Ti$_2$Ru$_3$Bi$_2$ in R3m, rhombohedral by hybrid DFT (HSE06) -> conventional cell volume (hexagonal axes, Z = 3) 366.4 Å³
LaPtAl in P-6m2, hexagonal by DFT (r2SCAN) -> conventional cell volume 70.14 Å³, number of formula units Z 1
FeCo$_3$B$_2$ in Fmm2, orthorhombic by PET-OMat-S (machine-learned potential) -> conventional cell volume (24 atoms) 210.1 Å³
SiSn in Iba2, orthorhombic by DFT (r2SCAN) -> conventional cell volume 394.4 Å³, number of formula units Z 8
Na$_4$In$_4$As$_3$P in P1, triclinic by DFT (r2SCAN) -> conventional cell volume 318.0 Å³, number of formula units Z 1
CuTiSn in P63mc by hybrid DFT (HSE06) -> conventional cell volume (6 atoms) 100.1 Å³
Be$_3$HgTe$_4$ in P-43m, cubic by DFT (PBEsol) -> conventional cell volume (8 atoms) 199.1 Å³
AgYS$_2$ in I4$_1$md, tetragonal by DFT (PBE) -> conventional cell volume 356.3 Å³, number of formula units Z 4
Na3LiC2O6 in Cm by DFT (PBE) -> conventional cell volume 290.4 Å³, number of formula units Z 2, volume per atom 12.10 Å³
olivine-type lithium nickel phosphate by HSE06+D3 (remark: D3 may have made this false) -> conventional cell volume (28 atoms) 267.7 Å³
HfZr$_3$Si$_2$Ge$_2$ in Pm, monoclinic by rev-vdW-DF2 -> conventional cell volume 146.3 Å³, number of atoms in the cell 8
LaPtGe2 in Cmcm by DFT (PBEsol) -> conventional cell volume (16 atoms) 330.3 Å³
B2 PdAl by DFT (PBEsol) -> conventional cell volume (2 atoms) 28.16 Å³
TiCoGeSi$_3$ in C2, monoclinic by DFT (PBEsol) -> conventional cell volume (Z = 2) 159.0 Å³
La$_2$PNSe$_4$ in P2$_1$, monoclinic by r²SCAN+rVV10 -> conventional cell volume (Z = 10) 1874 Å³
Hf$_2$Mn$_3$Ga in R-3m, rhombohedral by DFT (r2SCAN) -> conventional cell volume (hexagonal axes, 18 atoms) 256.9 Å³